Within r2SCAN+SOC, tetragonal ZrOS (P4/nmm) is found to have a valence-band spin splitting of 0.00 meV, a spin-splitting parameter α of the valence band of 0.00 eV Å, a spin-orbit-induced spin splitting in the conduction band of 0.00 meV and a coefficient α of the linear-in-k spin splitting in the conduction band of 0.00 eV Å.

Within perturbation theory (r2SCAN), InLi5S4 (No. 59) is found to have an electronic dielectric constant supplied to AMSET of 3.9.

Zn2Ag3 (No. 43) was studied in r²SCAN, where its ħω_p equals 6.92 eV, its square root of the mean-square Fermi velocity equals 11.5 ×10⁵ m/s, its λ × ρ_0 equals 12.4 ×10⁻¹⁶ Ω m², its min. plasma freq. equals 6.55 eV, its largest principal plasma frequency equals 7.20 eV and its ρλ along the most favorable axis equals 11.8 ×10⁻¹⁶ Ω m².

AuBa2N(11-20) (No. 166) (6.0-Å-thick slab) was studied in HSE12s+SOC, where its computed minimum direct band gap equals 0.897 eV.

NbTi3As5 (No. 160) was studied in r2SCAN+rVV10, where its volume equals 18.3 Å3/atom.

Within HISS, CuLaAs (No. 194) (constrained to the LaAgAs lattice) is found to have a lowest optical phonon frequency at Γ (imaginary shown as negative) of 83.99 1/cm.

Within r²SCAN, Al9PdBa (No. 194) is found to have an avg. Bader charge (Ba) of 1.12 e, an avg. Bader charge (Pd) of -4.02 e and an avg. Bader charge (Al) of 0.32 e.

Within HSE06, GaCrCo2O6 (No. 146) (remark: doubtful: it includes the strain energy of another functional's geometry) is found to have an enthalpy of formation of -1.74 eV per atom.